DFT results

## orthorhombic RhSi
time-dependent r2SCAN results
main peak position of the TDDFT energy-loss function: 22.6 eV

## chalcopyrite ZnSnP$_2$ (I$\bar{4}$2d), P 2p core-level photoemission, reference: CoP, in space group 62
r²SCAN results
binding energy relative to the valence band maximum: 128.03 eV
XPS binding energy shift: -1.47 eV
initial-state contribution to the core-level shift: -1.82 eV
final-state contribution to the core-level shift: 0.35 eV

## Hf$_2$N (R$\bar{3}$m)
BLYP results
average volume per atom: 16.1 Å³/atom

## ordered Zn$_{0.2}$Cd$_{0.2}$Hg$_{0.6}$S$_{0.2}$Te$_{0.8}$ (Cm)
Stillinger-Weber (force field) results
incompressibility: 48 GPa

## CaNdTe$_2$ (P4/mmm)
r2SCAN+rVV10 results
density ρ: 5.76 g/cc
formation energy ΔE$_{cp}$ relative to the most competing phases: 24 meV per atom
DOS at the Fermi level: 0.33 per eV per atom

## BaYMn$_2$S$_5$ (P4/mmm)
r²SCAN results
Mn-site V$_{zz}$: 0.00 ×10²¹ V/m²

## Pt$_2$Si(112) (I4/mmm)/BaSrTi$_2$O$_6$(100) (I4mm) [perovskite (110)] interface
r2SCAN+rVV10 with HSE06 band edges results
remark: this method failed a lab check: a barrier's change between two metals on one substrate
E$_c$ − E$_F$ at the interface: 0.0507 eV
E$_F$ − E$_v$ at the interface: 3.25 eV

## Tl2BaSnTe4 (I-42m)
r2SCAN+rVV10 results
energy above the ground-state hull: 0.0 meV per atom
cohesive energy of the solid: 3.32 eV per atom
density ρ: 6.95 g/cc
energy of formation including the spin-orbit interaction: -0.733 eV per atom

## Hg$_2$Be$_5$S$_7$ (I$\bar{4}$m2)
optB88-vdW results
remark: doubtful: it includes the strain energy of another functional's geometry
ΔH$_f$: -0.91 eV per atom

## Mg$_2$V$_2$O$_7$ (C2/m)
GGA-PBEsol results
remark: doubtful
electron band mass: 2.25 mₑ

## SrLaMgTaO$_6$ (Pc), 300 K
r²SCAN results
median mean free path of heat carriers: 66 nm
median phonon group velocity (heat-carrying modes): 3.1 km s⁻¹
median relaxation time of heat-carrying phonons: 14 ps

## CaTiO$_2$ (P$\bar{6}$m2)
r2SCAN+U results
density ρ: 4.29 g/cc
formation energy ΔE$_{cp}$ relative to the most competing phases: 210 meV per atom